r2SCAN+rVV10 gives AgMo$_6$Te$_6$ in No. 12 a basal spacing of the crystal of 7.81 Å and a shortest interlayer contact of 3.58 Å. r2SCAN+rVV10 predicts that Ba$_3$ZnIn in No. 63 has a basal spacing of the crystal of 11.66 Å and a shortest interlayer contact of 4.70 Å. r2SCAN+rVV10 gives MnNbS$_5$ in No. 11 a basal spacing of the crystal of 7.99 Å and a shortest interlayer contact of 3.32 Å. r2SCAN+rVV10 predicts that BaSrPtSi in No. 160 has a basal spacing of the crystal of 8.57 Å and a shortest interlayer contact of 4.95 Å.